{"compound": "CaIn", "space_group": "I4/mmm", "method": "DFT-r2SCAN", "mean phonon frequency ⟨ω⟩ for Ca atoms [cm^-1]": 150, "mean phonon frequency ⟨ω⟩ for In atoms [cm^-1]": 82}
{"compound": "BaMg2(PO4)2", "space_group": "R-3", "method": "DFT-r2SCAN", "mean phonon frequency ⟨ω⟩ for Ba atoms [cm^-1]": 85, "mean phonon frequency ⟨ω⟩ for Mg atoms [cm^-1]": 341, "mean phonon frequency ⟨ω⟩ for P atoms [cm^-1]": 647, "mean phonon frequency ⟨ω⟩ for O atoms [cm^-1]": 517}
{"compound": "Tl2AcPu3O12", "space_group": "R-3m", "method": "DFT-r2SCAN", "mean phonon frequency ⟨ω⟩ for Tl atoms [cm^-1]": 41, "mean phonon frequency ⟨ω⟩ for Ac atoms [cm^-1]": 83, "mean phonon frequency ⟨ω⟩ for Pu atoms [cm^-1]": 161, "mean phonon frequency ⟨ω⟩ for O atoms [cm^-1]": 358}
{"compound": "AuSeO3", "space_group": "P-1", "method": "r²SCAN+rVV10", "mean phonon frequency ⟨ω⟩ for Au atoms [cm^-1]": 117, "mean phonon frequency ⟨ω⟩ for Se atoms [cm^-1]": 252, "mean phonon frequency ⟨ω⟩ for O atoms [cm^-1]": 460}
{"compound": "Sr2Ti4O9F2", "space_group": "C2/m", "method": "DFT-r2SCAN", "mean phonon frequency ⟨ω⟩ for Sr atoms [cm^-1]": 118, "mean phonon frequency ⟨ω⟩ for Ti atoms [cm^-1]": 324, "mean phonon frequency ⟨ω⟩ for O atoms [cm^-1]": 426, "mean phonon frequency ⟨ω⟩ for F atoms [cm^-1]": 260}
{"compound": "Cs2SrV4O12", "space_group": "P4/mmm", "method": "DFT-r2SCAN", "mean phonon frequency ⟨ω⟩ for Cs atoms [cm^-1]": 63, "mean phonon frequency ⟨ω⟩ for Sr atoms [cm^-1]": 123, "mean phonon frequency ⟨ω⟩ for V atoms [cm^-1]": 415, "mean phonon frequency ⟨ω⟩ for O atoms [cm^-1]": 409}
{"compound": "AgZnScF6", "space_group": "P-31c", "method": "DFT-r2SCAN", "mean phonon frequency ⟨ω⟩ for Ag atoms [cm^-1]": 79, "mean phonon frequency ⟨ω⟩ for Zn atoms [cm^-1]": 182, "mean phonon frequency ⟨ω⟩ for Sc atoms [cm^-1]": 297, "mean phonon frequency ⟨ω⟩ for F atoms [cm^-1]": 273}
{"compound": "Zn(IO3)2", "space_group": "P21", "method": "DFT-r2SCAN", "mean phonon frequency ⟨ω⟩ for Zn atoms [cm^-1]": 164, "mean phonon frequency ⟨ω⟩ for I atoms [cm^-1]": 197, "mean phonon frequency ⟨ω⟩ for O atoms [cm^-1]": 407}
{"compound": "Ba2AgO2F", "space_group": "R-3m", "method": "DFT-r2SCAN", "mean phonon frequency ⟨ω⟩ for Ag atoms [cm^-1]": 105, "mean phonon frequency ⟨ω⟩ for Ba atoms [cm^-1]": 96, "mean phonon frequency ⟨ω⟩ for O atoms [cm^-1]": 355, "mean phonon frequency ⟨ω⟩ for F atoms [cm^-1]": 154}
{"compound": "Cs2Zr(IO3)6", "space_group": "R-3", "method": "DFT-r2SCAN", "mean phonon frequency ⟨ω⟩ for Cs atoms [cm^-1]": 67, "mean phonon frequency ⟨ω⟩ for Zr atoms [cm^-1]": 221, "mean phonon frequency ⟨ω⟩ for I atoms [cm^-1]": 191, "mean phonon frequency ⟨ω⟩ for O atoms [cm^-1]": 397}
{"compound": "Zn2SiO4-V", "method": "DFT-r2SCAN", "mean phonon frequency ⟨ω⟩ for Zn atoms [cm^-1]": 177, "mean phonon frequency ⟨ω⟩ for Si atoms [cm^-1]": 567, "mean phonon frequency ⟨ω⟩ for O atoms [cm^-1]": 483}
{"compound": "Ag2CdSnS4", "space_group": "I-42m", "method": "r²SCAN+rVV10", "mean phonon frequency ⟨ω⟩ for Ag atoms [cm^-1]": 68, "mean phonon frequency ⟨ω⟩ for Cd atoms [cm^-1]": 94, "mean phonon frequency ⟨ω⟩ for Sn atoms [cm^-1]": 142, "mean phonon frequency ⟨ω⟩ for S atoms [cm^-1]": 248}
{"compound": "NiAlCrO4", "space_group": "P4_122", "method": "r²SCAN+U", "mean phonon frequency ⟨ω⟩ for Ni atoms [cm^-1]": 240, "mean phonon frequency ⟨ω⟩ for Al atoms [cm^-1]": 451, "mean phonon frequency ⟨ω⟩ for Cr atoms [cm^-1]": 327, "mean phonon frequency ⟨ω⟩ for O atoms [cm^-1]": 497}
{"compound": "SrZnO2", "space_group": "Pnma", "method": "DFT-r2SCAN", "mean phonon frequency ⟨ω⟩ for Sr atoms [cm^-1]": 146, "mean phonon frequency ⟨ω⟩ for Zn atoms [cm^-1]": 192, "mean phonon frequency ⟨ω⟩ for O atoms [cm^-1]": 369}
{"compound": "Na6SnCl8", "space_group": "Fm-3m", "method": "r²SCAN+rVV10", "mean phonon frequency ⟨ω⟩ for Na atoms [cm^-1]": 154, "mean phonon frequency ⟨ω⟩ for Sn atoms [cm^-1]": 95, "mean phonon frequency ⟨ω⟩ for Cl atoms [cm^-1]": 136}
{"compound": "LaGaTeO6", "space_group": "P-31c", "method": "DFT-r2SCAN", "mean phonon frequency ⟨ω⟩ for La atoms [cm^-1]": 119, "mean phonon frequency ⟨ω⟩ for Ga atoms [cm^-1]": 237, "mean phonon frequency ⟨ω⟩ for Te atoms [cm^-1]": 262, "mean phonon frequency ⟨ω⟩ for O atoms [cm^-1]": 453}
{"compound": "TlAgS", "space_group": "Pnma", "method": "DFT-r2SCAN", "mean phonon frequency ⟨ω⟩ for Tl atoms [cm^-1]": 42, "mean phonon frequency ⟨ω⟩ for Ag atoms [cm^-1]": 73, "mean phonon frequency ⟨ω⟩ for S atoms [cm^-1]": 188}
{"compound": "Ca2BiZnO5", "space_group": "Cmc2_1", "method": "DFT-r2SCAN", "phonon band center [cm^-1]": 272, "first-moment Debye temperature [K]": 522, "vibrational energy at 0 K [meV/atom]": 50.6, "cV(298 K) [kJ/(kg K)]": 0.439}
{"compound": "TbPS", "space_group": "Pnma", "method": "DFT-r2SCAN", "mean phonon frequency ⟨ω⟩ for Tb atoms [cm^-1]": 114, "mean phonon frequency ⟨ω⟩ for P atoms [cm^-1]": 270, "mean phonon frequency ⟨ω⟩ for S atoms [cm^-1]": 256}
{"compound": "Ca2V2O7", "space_group": "P-1", "method": "DFT-r2SCAN", "mean phonon frequency ⟨ω⟩ for Ca atoms [cm^-1]": 202, "mean phonon frequency ⟨ω⟩ for V atoms [cm^-1]": 400, "mean phonon frequency ⟨ω⟩ for O atoms [cm^-1]": 433}
{"compound": "FeSn(BO3)2", "space_group": "P-1", "method": "r²SCAN+U", "mean phonon frequency ⟨ω⟩ for Fe atoms [cm^-1]": 198, "mean phonon frequency ⟨ω⟩ for Sn atoms [cm^-1]": 207, "mean phonon frequency ⟨ω⟩ for B atoms [cm^-1]": 901, "mean phonon frequency ⟨ω⟩ for O atoms [cm^-1]": 525}
{"compound": "Zn5Se4S", "space_group": "P3m1", "method": "DFT-r2SCAN", "mean phonon frequency ⟨ω⟩ for Zn atoms [cm^-1]": 148, "mean phonon frequency ⟨ω⟩ for Se atoms [cm^-1]": 162, "mean phonon frequency ⟨ω⟩ for S atoms [cm^-1]": 253}
{"compound": "Mg2ZnRuO6", "space_group": "R3", "method": "DFT-r2SCAN", "phonon band center [cm^-1]": 361, "first-moment Debye temperature [K]": 693, "widest gap in the phonon density of states [cm^-1]": 23, "vibrational energy at 0 K [meV/atom]": 67.2, "cV(298 K) [kJ/(kg K)]": 0.613}
{"compound": "ZnGeAs2", "space_group": "P-4m2", "method": "DFT-r2SCAN", "mean phonon frequency ⟨ω⟩ for Zn atoms [cm^-1]": 159, "mean phonon frequency ⟨ω⟩ for Ge atoms [cm^-1]": 184, "mean phonon frequency ⟨ω⟩ for As atoms [cm^-1]": 180}
{"compound": "SrSn4", "space_group": "Cmcm", "method": "DFT-r2SCAN", "mean phonon frequency ⟨ω⟩ for Sr atoms [cm^-1]": 101, "mean phonon frequency ⟨ω⟩ for Sn atoms [cm^-1]": 79}
{"compound": "ScFeSi", "space_group": "Pnma", "method": "DFT-r2SCAN", "mean phonon frequency ⟨ω⟩ for Sc atoms [cm^-1]": 220, "mean phonon frequency ⟨ω⟩ for Fe atoms [cm^-1]": 193, "mean phonon frequency ⟨ω⟩ for Si atoms [cm^-1]": 307}
{"compound": "C2H5N3OS", "space_group": "P2_1/c", "method": "r²SCAN+rVV10", "mean phonon frequency ⟨ω⟩ for C atoms [cm^-1]": 906, "mean phonon frequency ⟨ω⟩ for H atoms [cm^-1]": 1690, "mean phonon frequency ⟨ω⟩ for O atoms [cm^-1]": 459, "mean phonon frequency ⟨ω⟩ for N atoms [cm^-1]": 715, "mean phonon frequency ⟨ω⟩ for S atoms [cm^-1]": 237}
{"compound": "MnCN2", "space_group": "R-3m", "method": "DFT-r2SCAN", "mean phonon frequency ⟨ω⟩ for Mn atoms [cm^-1]": 175, "mean phonon frequency ⟨ω⟩ for C atoms [cm^-1]": 847, "mean phonon frequency ⟨ω⟩ for N atoms [cm^-1]": 563}
{"compound": "CaMg5Se6", "space_group": "C2/m", "method": "DFT-r2SCAN", "mean phonon frequency ⟨ω⟩ for Ca atoms [cm^-1]": 192, "mean phonon frequency ⟨ω⟩ for Mg atoms [cm^-1]": 193, "mean phonon frequency ⟨ω⟩ for Se atoms [cm^-1]": 132}
{"compound": "r-BS", "space_group": "R-3m", "method": "r²SCAN+rVV10", "mean phonon frequency ⟨ω⟩ for B atoms [cm^-1]": 662, "mean phonon frequency ⟨ω⟩ for S atoms [cm^-1]": 344}
{"compound": "orthorhombic NdCrO3", "method": "r²SCAN+U", "mean phonon frequency ⟨ω⟩ for Nd atoms [cm^-1]": 138, "mean phonon frequency ⟨ω⟩ for Cr atoms [cm^-1]": 328, "mean phonon frequency ⟨ω⟩ for O atoms [cm^-1]": 433}
{"compound": "KCr3(SO4)2(OH)6", "space_group": "R-3m", "method": "r²SCAN+U", "mean phonon frequency ⟨ω⟩ for K atoms [cm^-1]": 137, "mean phonon frequency ⟨ω⟩ for Cr atoms [cm^-1]": 320, "mean phonon frequency ⟨ω⟩ for H atoms [cm^-1]": 1678, "mean phonon frequency ⟨ω⟩ for S atoms [cm^-1]": 686, "mean phonon frequency ⟨ω⟩ for O atoms [cm^-1]": 500}